Computed values

hexagonal In3Hf6N4 (P-6m2) | DFT (r2SCAN) | unit cell volume: 205.5 Å³ | number of atoms in the cell: 13